DFT results

At the DFT-PBE level, MoWNbC3 (No. 156) shows a volume of the conventional unit cell of 64.97 Å³, a number of formula units Z of 1 and a volume per atom of 10.83 Å³. At the PET-MAD-S 1.6+D3(BJ) (machine-learned potential) level, C14H16Cl2N2O6 (No. 2) shows a volume of the conventional unit cell (Z = 1) of 381.0 Å³.